Computed values

At the PBEsol level, Ag2CuSbSe4 [I-42m] shows a volume of the unit cell of 400.1 Å³ and a number of formula units Z of 2.
At the HSE06 level, chalcopyrite lithium indium ditelluride shows a volume of the unit cell of 530.1 Å³ and a number of atoms in the cell of 16.
At the mBEEF level, orthorhombic W₃Nb [Immm] shows a volume of the unit cell of 126.8 Å³ and a number of formula units Z of 2.
At the r2SCAN level, orthorhombic Al₂Co₆Rh₆NbTa [Imm2] shows a volume of the unit cell of 410.5 Å³ and a number of formula units Z of 2.
At the r2SCAN+rVV10 level, cubic molybdenum dihydride [Fm-3m] shows a volume of the unit cell (12 atoms) of 84.36 Å³.
According to PET-OMAD-S (machine-learned potential), tetragonal SnIn [P4/mmm] has a volume of the unit cell of 51.95 Å³ and a number of atoms in the cell of 2.
At the r2SCAN level, monoclinic barium metatantalate [C2/m] shows a volume of the unit cell (18 atoms) of 282.1 Å³ and a volume per atom of 15.67 Å³.
At the PBEsol level, orthorhombic PbAl₃La₂ [Pmm2] shows a volume of the unit cell of 154.1 Å³ and a number of formula units Z of 1.
At the r2SCAN level, rhombohedral TlRb₂NaCl₆ [R-3] shows a volume of the unit cell (hexagonal axes) of 878.6 Å³ and a number of atoms in the cell of 30.
According to BEEF-vdW, CsCl-type CdTm has a volume of the unit cell (2 atoms) of 51.20 Å³ and a volume per atom of 25.60 Å³.
According to r2SCAN+D3(BJ), KRb3SeSO6 [P3m1] has a volume of the unit cell of 235.8 Å³ and a number of atoms in the cell of 12.
At the HSE06 level, tetragonal Ba₄PBiO [I4mm] shows a volume of the unit cell (Z = 2) of 489.8 Å³ and a volume per atom of 34.98 Å³.
According to SevenNet-l3i5 (machine-learned potential), monoclinic Ni₄Ti₄SiGe₃ [Pm] has a volume of the unit cell of 165.9 Å³ and a number of formula units Z of 1.
According to r2SCAN+rVV10, gamma-tungstia has a volume of the unit cell of 410.6 Å³ and a number of formula units Z of 8.
At the optPBE-vdW level, rhombohedral ZnCuSr₂ [R3m] shows a volume of the unit cell (hexagonal axes, 12 atoms) of 396.3 Å³.
According to PET-MAD-S 1.6 (machine-learned potential), rhombohedral Zn₅Ca₂O₇ [R3m] has a volume of the unit cell (hexagonal axes) of 556.8 Å³ and a number of atoms in the cell of 42.
At the r2SCAN+rVV10 level, monoclinic Ga₃CuHf₃ [C2/m] shows a volume of the unit cell (28 atoms) of 481.6 Å³.
At the SevenNet-l3i5 (machine-learned potential) level, orthorhombic CoPdSi₂ [Pmc2₁] shows a volume of the unit cell (8 atoms) of 107.7 Å³.
At the MS2 level, orthorhombic SnMgSrSe₄ [Fdd2] shows a volume of the unit cell of 6492 Å³, a number of atoms in the cell of 224 and a volume per atom of 28.98 Å³.
According to r2SCAN+U, Ni9O8F2 [R-3m] has a volume of the unit cell (hexagonal axes) of 546.1 Å³ and a number of formula units Z of 3.
At the PBEsol level, monoclinic Mo₄Ti [C2/m] shows a volume of the unit cell (10 atoms) of 152.5 Å³.
According to CHGNet 0.3.0 (machine-learned potential), BaCaRh2O8 [C2] has a volume of the unit cell of 383.8 Å³ and a number of formula units Z of 2.
At the Stillinger-Weber (force field) level, orthorhombic HgCd₄Te₅ [Imm2] shows a volume of the unit cell of 678.5 Å³ and a number of atoms in the cell of 20.
According to HSE06, Rb2GeF4Br2 [I4/mmm] has a volume of the unit cell of 465.9 Å³ and a number of atoms in the cell of 18.
At the r2SCAN+rVV10 level, trigonal EuPb₂S₃ [P-3m1] shows a volume of the unit cell of 156.4 Å³, a number of atoms in the cell of 6 and a volume per atom of 26.07 Å³.
According to r2SCAN, orthorhombic CoFeTi₄ [Cmmm] has a volume of the unit cell of 173.3 Å³ and a number of formula units Z of 2.
At the HSE06 level, cubic Ru₇Co [Fm-3m] shows a volume of the unit cell (Z = 4) of 412.7 Å³ and a volume per atom of 12.90 Å³.
At the MACE-MPA-0+D3(BJ) (machine-learned potential) level, trigonal W₂S₃Se [P3m1] shows a volume of the unit cell of 110.9 Å³ and a number of atoms in the cell of 6.
At the r2SCAN level, trigonal Zn₅MgSeTe₅ [P3m1] shows a volume of the unit cell of 338.7 Å³, a number of formula units Z of 1 and a volume per atom of 28.23 Å³.
According to MACE-MPA-0+D3(BJ) (machine-learned potential), monoclinic BiSbSeTe₂ [P2/m] has a volume of the unit cell (10 atoms) of 311.1 Å³.
According to r2SCAN, orthorhombic MoSc₂N₄ [Pnma] has a volume of the unit cell (Z = 4) of 362.9 Å³ and a volume per atom of 12.96 Å³.
According to MACE-MPA-0 (machine-learned potential), HfO [P-62m] has a volume of the unit cell of 75.67 Å³ and a number of atoms in the cell of 6.